DFT results

Calculations on rhombohedral NaInS₂ in R3̄m, no. 166 with r2SCAN+rVV10 yield a unit cell volume (hexagonal axes) of 247.5 Å³, a number of formula units Z of 3 and a volume per atom of 20.63 Å³.
With rMS-RPBEl, we obtain for Cr4AuGeC2 in P-6m2 a unit cell volume (8 atoms) of 90.70 Å³.
Calculations on hexagonal SrHOI in P6₃mc, no. 186 with DFT (PBEsol) yield a unit cell volume of 175.0 Å³, a number of formula units Z of 2 and a volume per atom of 21.88 Å³.
Calculations on Li2Pb3Cl8 in C2/m with r2SCAN+rVV10 yield a unit cell volume (Z = 2) of 722.0 Å³.